Computed values

According to r²SCAN, harmonic, the magnesium mercury tin sulfide Mg₁₈Hg₁₇SnS₃₆ in C2, No. 5 has a zero-point vibrational energy (ZPVE) from the r2SCAN meta-GGA of 36.2 meV per atom and an entropy of lattice vibrations at 298 K at the r2SCAN level of 2527 J/(mol K).
At the r²SCAN, harmonic level, ruthenium trioxide (RuO₃) in P6₃22, No. 182 shows a zero-point vibrational energy (ZPVE) from the r2SCAN meta-GGA of 75.9 meV per atom and an entropy of lattice vibrations at 298 K at the r2SCAN level of 59.6 J/(mol K).